According to r²SCAN, Ca2RhIr3As4 in P-4m2 has a C_abs/V of a small sphere in water (400–700 nm) of 22 μm²/μm³ and a C_abs/V of a small sphere in water (700–1350 nm) of 6.2 μm²/μm³.